Within r2SCAN+rVV10, CrNaSe4Sn (Pm) is found to have a magnitude of the spin contribution to the chromium magnetic moment in the presence of SOC of 2.91 μB.
Within DFT-r2SCAN, Cr2Rh3Ir4 (C2/m) is found to have a magnitude of the spin contribution to the chromium magnetic moment in the presence of SOC of 2.51 μB and a magnitude of the spin contribution to the iridium magnetic moment in the presence of SOC of 0.11 μB.
Within DFT-r2SCAN, FeOTe (Cmmm) is found to have a magnitude of the spin contribution to the iron magnetic moment in the presence of SOC of 3.39 μB.
Fe4PdPt (F-43m) was studied in DFT-r2SCAN, where its magnitude of the spin contribution to the iron magnetic moment in the presence of SOC equals 2.90 μB, its magnitude of the spin contribution to the palladium magnetic moment in the presence of SOC equals 0.32 μB, its magnitude of the spin contribution to the platinum magnetic moment in the presence of SOC equals 0.38 μB and its net spin magnetic moment including spin–orbit interaction equals 11.94 μB per formula unit.
Ba2YbSbO6 (Fm-3m) was studied in DFT-r2SCAN, where its magnitude of the spin contribution to the ytterbium magnetic moment in the presence of SOC equals 0.86 μB and its net spin magnetic moment including spin–orbit interaction equals 0.91 μB per formula unit.
HgNpS2 (P-3m1) was studied in r2SCAN+rVV10, where its magnitude of the spin contribution to the neptunium magnetic moment in the presence of SOC equals 2.78 μB and its net spin magnetic moment including spin–orbit interaction equals 2.86 μB per formula unit.
Within r2SCAN+U, BiMnO3 (Cc) is found to have a magnitude of the spin contribution to the manganese magnetic moment in the presence of SOC of 3.47 μB.
Y3Fe4CmO12 (Pm) was studied in r2SCAN+U, where its magnitude of the spin contribution to the iron magnetic moment in the presence of SOC equals 3.93 μB, its size of the spin moment μS per curium atom with spin-orbit interaction included equals 6.17 μB and its net spin magnetic moment including spin–orbit interaction equals 6.83 μB per formula unit.